First-principles data

1. PbMn3Ge2 (space group P6/mmm): DFT (LDA) ν_H 0.252, polycrystalline longitudinal sound velocity 5.344 km s⁻¹, polycrystalline transverse sound velocity 3.078 km s⁻¹, θ_D from elastic constants 410.4 K
2. Au3Ag3Pt2 (space group Immm): DFT (r2SCAN) Re(ε) at 633 nm -11, imaginary part of the dielectric function at 633 nm 13
3. Ta7B2 (space group Cmmm): DFT (r2SCAN) atomic volume 15 A^3/atom
4. Sr2Au4CuSi3 (space group P-4m2), neutral Cu-on-Au antisite (site 1 of 3), 30-atom cell, from the pure elements: MS0 (remark: doubtful: it includes the strain energy of another functional's geometry) ΔE_f 0.7 eV
5. In5Ba2P5(102) surface (space group Pnma), 2 In termination above 2 P, from the bulk band edges: hybrid DFT (HSE06) VBM depth below vacuum 3.6 eV
6. AgIn0.65Ga0.35Te2 (space group I-42d), random mixed crystal: r²SCAN+rVV10 atomic volume 32 A^3/atom
7. Zr2N2O (space group I4/mmm): PET-OMAD-S (machine-learned potential) K_0 152 GPa
8. MoSrBa2O6 (space group P2_1/c): r²SCANh optical permittivity ε_opt 4.16, lowest optical phonon frequency at Γ 44 cm^-1, ω_max(Γ) with LO–TO splitting 799 cm^-1
9. Na2AlBr5 (space group Cmcm): r²SCAN+rVV10 energy above the convex hull 122 meV per atom, energy of cohesion 3.10 eV atom⁻¹, density 3.28 g/cm³
10. MoW2NbTe8 (space group P3m1): OFR2 N(E) within ~0.4 eV of E_F 0.321 states/eV per atom
11. Fe2Y3B2N3 (space group I4/mmm), AFM stacking of FM (101) layers: DFT (r2SCAN) atomic volume 12 A^3/atom
12. CuNb8 (space group I4/mmm): DFT (LDA) N(E) within ~0.2 eV of E_F 1.051 states/eV per atom
13. fcc Ni(100) on an orthorhombic CaMnO3(010) substrate: r²SCAN+rVV10 with HSE06 band edges (remark: this method failed a lab check: a barrier's change between two metals on one substrate) n-type Schottky barrier height -0.185 eV, p-type Schottky barrier height 2.10 eV
14. RhBaSi (space group P4/nmm): r²SCAN+rVV10 elastic stiffness constant C11 114 GPa, elastic stiffness constant C12 40.0 GPa, elastic stiffness constant C13 14.3 GPa, elastic stiffness constant C33 30.6 GPa, elastic stiffness constant C44 8.9 GPa, elastic stiffness constant C66 64.6 GPa
15. Rh4BaNaP4 (space group Cmmm): DFT (r2SCAN) absorptive part of the interband relative permittivity at 0.5 eV 26, absorptive part of the interband relative permittivity at 0.75 eV 24, absorptive part of the interband relative permittivity at 1 eV 21, absorptive part of the interband relative permittivity at 1.25 eV 16, absorptive part of the interband relative permittivity at 1.5 eV 12, absorptive part of the interband relative permittivity at 2 eV 9.1
16. Al2GeS (space group I-42d): rVV10 theoretical band gap E_g 1.2 eV
17. GaPdNiSrSi (space group P4/nmm), (1,1) superlattice: hybrid DFT (HSE06) N(E) within ~0.4 eV of E_F 0.438 states/eV per atom
18. In4AuAg (space group P4/mmm): DFT (r2SCAN) Re(ε) at 633 nm -26, imaginary part of the dielectric function at 633 nm 39
19. AgCu9 (space group P4/m), (101) surface, 12.2 Å film: DFT-PBEsol (remark: doubtful) N(E) within ~0.2 eV of E_F 0.297 states/eV per atom
20. CdBa2O3 (space group Immm): DFT-PBEsol CBM effective mass 0.57 m0
21. Cs4BeSb2 (space group R-3m): r²SCAN+rVV10 shifted to the HSE06 gap refractive index in the long-wavelength limit 2.28, optical permittivity ε_opt 5.19, n(589 nm) 2.86, double refraction at long wavelengths 0.290, birefringence (λ = 589 nm) 0.734, photon energy hν at the 1 per micron onset of direct absorption 2.11 eV
22. Pu2H2TeSe (space group P-3m1): DFT (r2SCAN) Te 5s-band center vs. E_F (occupied states) -11.15 eV, occupation n_5p per Te atom 4.2, Te 5p-band center vs. E_F (occupied states) -2.62 eV, occupation n_4p per Se atom 4.3, Se 4p-band center vs. E_F (occupied states) -3.54 eV
23. Ba2SbO2SBr (space group P2_1/m): r²SCAN+rVV10 electron density-of-states effective mass 1.4 m0, effective density of states in the conduction band at 300 K 4.4e+19 per cm³, gap to the next-higher conduction band 0.79 eV, effective mass (holes) 2.5 m0, m_h* (DOS) 4.9 m0, effective density of states at the valence band edge at 300 K 2.7e+20 per cm³
24. InAlSbAs (space group P3m1), (11-20) surface, 4.3 Å film: DFT (r2SCAN) VBM depth below vacuum 5.6 eV
25. SnY4Mg3 (space group R-3m): DFT-PBEsol heat of formation -0.3 eV atom⁻¹
26. Mg3TeO6 (space group R3), magnesium vacancy, 3a position (0, 0, 0.49), optimal growth conditions for forming this defect: r²SCAN with HSE06 band edges defect formation energy E^f for a mid-gap Fermi level 3.03 eV
27. MoNbS4 (space group Pm): r²SCAN+rVV10 elastic stiffness constant C46 2.9 GPa
28. In3Ca (space group Pm-3m): PET-MAD-S 1.6 (machine-learned potential) (remark: without LO-TO splitting) highest-frequency Γ mode without LO–TO splitting 181 cm^-1
29. PbCd2O4 (space group Pbam): DFT (r2SCAN) electric field gradient V_zz at Pb 17.3 ×10²¹ V/m², lead electric field gradient (EFG) asymmetry parameter 0.85, electric field gradient V_zz at Cd -5.09 ×10²¹ V/m², cadmium electric field gradient (EFG) asymmetry parameter 0.30
30. CoKO2 (space group I-42d): r²SCAN+U theoretical band gap E_g 1.3 eV
31. Hf0.75Cr0.25O2 (space group P2_1/c), random mixed crystal: DFT (r2SCAN) atomic volume 11 A^3/atom
32. Sr3AuAl3Ge2 (space group P-62m): DFT (r2SCAN) absorption cross section per unit volume of a small sphere in water from 400 to 700 nm 14 μm²/μm³, absorption cross section per unit volume of a small sphere in water from 700 to 1350 nm 3.3 μm²/μm³